compound & space group & functional & result \\
\hline
monoclinic Mg1 N6 Na4 Si2 Sr2 & C2/m & r2SCAN & conventional cell volume (Z = 2) 410.1 Å³ \\
monoclinic RbAg2AuS2 (rubidium silver gold sulfide) & C2/m & r2SCAN & volume of the conventional unit cell (12 atoms) 341.5 Å³ \\
orthorhombic Hf3Co2Ni2Si5 (hafnium cobalt nickel silicide) & Pmm2 & BEEF-vdW & unit cell volume (12 atoms) 186.6 Å³; volume per atom 15.55 Å³ \\
orthorhombic Nb-Mo compound NbMo2 & Cmme & PET-OMat-S (machine-learned potential) & volume of the conventional unit cell (12 atoms) 198.9 Å³ \\
tetragonal B1 Cs1 F4 & I41/amd & PBE & volume of the conventional unit cell 444.0 Å³; number of atoms in the cell 24 \\
tetragonal Cr-Cu compound CrCu8 & I4/mmm & HSE06 & volume of the unit cell 225.1 Å³; number of formula units Z 2; volume per atom 12.51 Å³ \\
monoclinic Br2 Pb2 Te1 & C2/m & r2SCAN+rVV10 & unit cell volume 348.1 Å³; number of atoms in the cell 10; volume per atom 34.81 Å³ \\
MnCrOF2 & P-1 & r2SCAN+U & conventional cell volume (Z = 2) 133.6 Å³ \\
delafossite CuAlO2 & R-3m & HSE06 & cell volume (hexagonal axes) 119.5 Å³; number of atoms in the cell 12; volume per atom 9.958 Å³ \\
MgGaAlSe2TeS & P1 & PET-OMAD-S+D3(BJ) (machine-learned potential) & unit-cell volume 515.3 Å³; number of formula units Z 3; volume per atom 24.54 Å³ \\
cubic ordered Al0.75Ga0.25P & P-43m & GFN1-xTB (tight binding) & cell volume 173.2 Å³; number of atoms in the cell 8 \\
Li2BaTiO4 & I-42m & rigid-ion Morse (force field) & unit cell volume (16 atoms) 214.3 Å³; volume per atom 13.39 Å³ \\